Q: What does GFN1-xTB (tight binding) give for Be4Se3O [P-43m, No. 215]?
A: The unit-cell volume is 118.0 Å³ and the number of formula units Z is 1.

Task: estimate the HSE result for CsScO2 [P63/mmc].
Answer: unit-cell volume (8 atoms) 128.2 Å³

Q: What does optB88-vdW give for HgGaBr4 [P-1, No. 2]?
A: The unit-cell volume (12 atoms) is 381.9 Å³.

Task: estimate the OFR2 result for FeNi2ZnN [P4/mmm].
Answer: unit-cell volume (Z = 1) 52.20 Å³

Q: What does HSE give for Ba2ScO3F [P4/nmm, No. 129]?
A: The unit-cell volume is 234.0 Å³ and the number of atoms in the cell is 14.

Q: What does r²SCAN give for Mg4Au [I4/m, No. 87]?
A: The unit-cell volume is 202.9 Å³, the number of atoms in the cell is 10 and the volume per atom is 20.29 Å³.

Q: What does GGA-PBEsol give for Al2Si2S5O [Cm]?
A: The unit-cell volume is 347.0 Å³ and the number of atoms in the cell is 20.

Q: What does PET-OMAD-S (machine-learned potential) give for AuAgSn [P4/nmm, No. 129]?
A: The unit-cell volume is 118.5 Å³ and the number of atoms in the cell is 6.

Q: What does GGA-PBEsol give for WV2 [Fd-3m, No. 227]?
A: The unit-cell volume is 331.6 Å³ and the number of formula units Z is 8.

Q: What does r2SCAN+rVV10 give for TlNb3O8 [P2_1/m, No. 11]?
A: The unit-cell volume is 378.2 Å³, the number of atoms in the cell is 24 and the volume per atom is 15.76 Å³.

Q: What does MACE-MPA-0 (machine-learned potential) give for CoPtPd4Ni2 [R3m, No. 160]?
A: The unit-cell volume (hexagonal axes) is 335.6 Å³, the number of formula units Z is 3 and the volume per atom is 13.98 Å³.

Q: What does DFT-LDA give for Co5Al4Sn [P4/mmm, No. 123]?
A: The unit-cell volume (10 atoms) is 115.9 Å³ and the volume per atom is 11.59 Å³.

Task: estimate the GFN1-xTB (tight binding) result for Be4Te3O [P-43m, No. 215].
Answer: unit-cell volume (8 atoms) 144.1 Å³

Q: What does r²SCAN give for La2AlCrO6 [Fm-3m, No. 225]?
A: The unit-cell volume (Z = 4) is 449.6 Å³.

Task: estimate the GGA-PBEsol result for VRuCo2 [P4/mmm, No. 123].
Answer: unit-cell volume 45.58 Å³ and number of formula units Z 1

Q: What does HSE give for Sr2EuCaMg2 [I4/mmm] (remark: not the ground state)?
A: The unit-cell volume (24 atoms) is 981.4 Å³ and the volume per atom is 40.89 Å³.

Task: estimate the r2SCAN+SOC result for B19 NbPt.
Answer: unit-cell volume (4 atoms) 64.77 Å³

Q: What does r2SCAN+rVV10 give for PtSnTe [Pca2_1, No. 29]?
A: The unit-cell volume is 276.7 Å³ and the number of formula units Z is 4.

Q: What does optB86b-vdW give for ordered Mg0.5Hg0.5Br2 [R-3m, No. 166]?
A: The unit-cell volume (hexagonal axes) is 509.8 Å³ and the number of atoms in the cell is 18.

Q: What does r²SCAN give for AlVO3 [R-3]?
A: The unit-cell volume (hexagonal axes) is 278.1 Å³ and the number of atoms in the cell is 30.

Q: What does GGA-PBEsol give for K2CdHgCl6 [P4/mmm, No. 123]?
A: The unit-cell volume is 280.8 Å³ and the number of atoms in the cell is 10.

Q: What does GGA-PBEsol give for CaSbO3 [C2/m, No. 12]?
A: The unit-cell volume is 269.8 Å³, the number of formula units Z is 4 and the volume per atom is 13.49 Å³.

Task: estimate the BEEF-vdW result for FeIrSi8 [Cmmm, No. 65].
Answer: unit-cell volume (Z = 2) 302.4 Å³

Task: estimate the PET-OMat-S (machine-learned potential) result for Pb2CdZnSe4 [Pm, No. 6].
Answer: unit-cell volume (8 atoms) 261.2 Å³